DFT results

CaCoIn$_{6}$ in No. 123 | r2SCAN | plasma frequency 3.74 eV | rms Fermi velocity 5.31 ×10⁵ m/s | resistivity times mean free path 20.5 ×10⁻¹⁶ Ω m² | lowest plasma frequency 3.70 eV | highest plasma frequency 3.80 eV | resistivity times mean free path along best axis 20.0 ×10⁻¹⁶ Ω m²
α-quartz BeF$_{2}$ in No. 152, p-type transport | HSE06 + spin-orbit coupling (remark: The holes are so heavy that they may hop rather than move in bands, which the calculation assumes) | highest power factor over relaxation time (300 K) 16 ×10¹⁰ W/(m K² s) | highest power factor over relaxation time (600 K) 16 ×10¹⁰ W/(m K² s) | highest power factor over relaxation time (900 K) 15 ×10¹⁰ W/(m K² s)
AgAlTe$_{2}$ in No. 122 | HSE06 | calculated band gap 2.12 eV [experiment: band gap 2.27 eV (chalcopyrite, 300 K)]
La$_{2}$Sn$_{2}$O$_{5}$ in No. 13 | r²SCAN+rVV10 | volume 18.3 Å³ per atom
GeSi$_{3}$O$_{8}$ in No. 154, substitutional Al on the Si site (Al$_{\mathrm{Si}}$), Wyckoff 6c, x = 0.23, y = 0.5, z = 0.68, in the chemical potential limit that most favors the defect | r²SCAN with HSE06 band edges (remark: further charges may be stable) | formation energy with Fermi level at valence band top (charge +2) 1.87 eV | formation energy with Fermi level at valence band top (charge 0) 1.78 eV | formation energy with Fermi level at valence band top (charge -1) 4.21 eV
CsSe in P-6m2 | r2SCAN | lowest optical phonon at the zone centre (negative if imaginary) 49.33 cm⁻¹
C$_{16}$H$_{18}$Cl$_{2}$N$_{2}$Pd in No. 2 | r²SCAN+rVV10 | electrons per atom (filled shells, C 2p) 2.9 | band centre from the valence band top (filled shells, C 2p) -4.79 eV | electrons per atom (filled shells, Cl 3p) 5.5 | band centre from the valence band top (filled shells, Cl 3p) -1.49 eV
Ca3Si2O7 in P21/c, Na on Ca's site | r²SCAN, against HSE06's band edges | defect's acceptor level, above the valence-band top 1.57 eV | defect's deepest level, from the nearer band edge 1.57 eV